{"formula": "TaMoCr2C2", "sg": "Pm", "xc": "r2SCAN", "mean distance from Cr to its 3 nearest neighbours [Å]": 1.996}